Computed values

| Compound | Symmetry | Theory | Result |
|---|---|---|---|
| triclinic Ge5C2F2 | P-1, No. 2 | r²SCAN+rVV10 | cell volume V 1304 Å³; number of formula units Z 8 |
| rhombohedral InSc3Zn2O8 | R-3m, No. 166 | r2SCAN | cell volume V (hexagonal axes, Z = 3) 507.3 Å³ |
| rhombohedral Ag3BO3 (silver orthoborate) | R32, No. 155 | PBEsol | cell volume V (hexagonal axes, Z = 3) 269.4 Å³; volume per atom 12.83 Å³ |
| orthorhombic AlWSe4 | Cmmm, No. 65 | SCAN | cell volume V 266.6 Å³; number of atoms in the cell 12; volume per atom 22.22 Å³ |
| B2 RhAl | Pm-3m | r2SCAN | cell volume V (Z = 1) 26.40 Å³ |
| tetragonal Cu2KCs2F7 | I4/mmm, No. 139 | r2SCAN | cell volume V (Z = 2) 391.0 Å³ |
| Li2ZnSn | F-43m | r2SCAN | cell volume V 269.9 Å³; number of formula units Z 4; volume per atom 16.87 Å³ |
| hexagonal CoSi (cobalt monosilicide) | P63/mmc, No. 194 | PBEsol | cell volume V 48.11 Å³; number of formula units Z 2 |
| Al4SbN3 | P21 | PET-OMAD-S+D3(BJ) (machine-learned potential) | cell volume V (Z = 2) 224.1 Å³; volume per atom 14.01 Å³ |
| B2NP | Cm | GFN1-xTB (tight binding) | cell volume V (Z = 2) 78.63 Å³; volume per atom 9.828 Å³ |
| monoclinic VFeF8 | C2/m, No. 12 | r²SCAN+rVV10 | cell volume V (40 atoms) 575.2 Å³ |
| monoclinic Sc3Al2N5 | C2/m, No. 12 | PBEsol | cell volume V 201.7 Å³; number of formula units Z 2; volume per atom 10.09 Å³ |
| orthorhombic Sn2Ga2AgLiSe8 | Imm2, No. 44 | HSE06 | cell volume V (28 atoms) 671.3 Å³; volume per atom 23.98 Å³ |
| half-Heusler PtScSb | F-43m, No. 216 | r2SCAN | cell volume V 256.8 Å³; number of formula units Z 4; volume per atom 21.40 Å³ |
| monoclinic NbMoVS6 | Cm, No. 8 | LDA | cell volume V 301.3 Å³; number of formula units Z 2; volume per atom 16.74 Å³ |
| monoclinic ordered Si0.5Ge2.5P4 | Cc, No. 9 | r2SCAN | cell volume V (56 atoms) 1213 Å³; volume per atom 21.65 Å³ |